Simulation summary

- In₅P₂As₃ (I4̄m2, tetragonal): GFN1-xTB (tight binding) lowest zone-centre optic mode frequency (negative when imaginary) 12.98 cm⁻¹